Computed values

Task: estimate the r2SCAN+U result for CrF₆Ir [R-3].
Answer: isochoric specific heat at 298 K 0.442 J/(g K)

Q: What does r2SCAN+U give for K₆Na₂MnW₆O₂₄·12H₂O [R-3m]?
A: The isochoric specific heat at 298 K is 0.577 J/(g K).

Task: estimate the r2SCAN meta-GGA result for strontium lutetium oxide (SrLu₂O₄) [Cmcm].
Answer: isochoric specific heat at 298 K 0.291 J/(g K)

Q: What does r2SCAN+rVV10 give for Cu₂Ga₂SeTe₃ [C2]?
A: The isochoric specific heat at 298 K is 0.262 J/(g K).

Q: What does r2SCAN meta-GGA give for AgGa₅Se₈ [C2]?
A: The isochoric specific heat at 298 K is 0.304 J/(g K).

Q: What does r2SCAN+rVV10 give for LiBC₂O₄F₂·2H₂O [P2₁/c]?
A: The isochoric specific heat at 298 K is 1.22 J/(g K).

Task: estimate the r2SCAN meta-GGA result for Zn3(AsO4)2 [P21/c].
Answer: isochoric specific heat at 298 K 0.508 J/(g K)

Q: What does r2SCAN meta-GGA give for lanthanum oxide (La₂O₃) [R-3c]?
A: The isochoric specific heat at 298 K is 0.334 J/(g K).